Calculated properties

At the r²SCAN level, SrIrSb in P2_13 shows a magnetic moment of 0.00 μB per formula unit.
According to r²SCAN+U, Li2GaMoO4 in P2/c has a magnetic moment of 0.00 μB per formula unit.